{"formula": "tetragonal ordered Mg0.5Hg0.5S", "sg": "P-4m2", "case": "+1% biaxial strain in the (001) plane", "xc": "PET-OMat-S (machine-learned potential)", "volume per atom [Å3/atom]": 25.0}